Calculated properties

Task: estimate the SevenNet-l3i5 (machine-learned potential) result for hexagonal BaO₆SiTe [P6̄c2].
Answer: volume of the unit cell (Z = 2) 259.3 Å³

Task: estimate the DFT-LDA result for monoclinic CrPSe₄ [C2/m].
Answer: volume of the unit cell 526.8 Å³ and number of atoms in the cell 24

Task: estimate the r2SCAN meta-GGA result for orthorhombic Ag₇CaZn₅ [Imm2].
Answer: volume of the unit cell (Z = 2) 443.8 Å³

Q: What does r2SCAN meta-GGA give for cubic CaSe₄Sr₃ [Pm3̄m]?
A: The volume of the unit cell is 238.9 Å³ and the number of formula units Z is 1.

Task: estimate the DFT (PBEsol) result for V2Mn3Al [Cmmm] (remark: doubtful).
Answer: volume of the unit cell (12 atoms) 140.2 Å³

Task: estimate the r2SCAN meta-GGA result for cubic CdO₆Sr₂Te [Fm3̄m].
Answer: volume of the unit cell (40 atoms) 557.7 Å³

Task: estimate the vdW-DF-cx result for rhombohedral graphite (C) [R-3m].
Answer: volume of the unit cell (hexagonal axes) 51.09 Å³, number of atoms in the cell 6 and volume per atom 8.514 Å³

Q: What does rev-vdW-DF2 give for cubic O₂Ru [Pa3̄]?
A: The volume of the unit cell (Z = 4) is 114.2 Å³.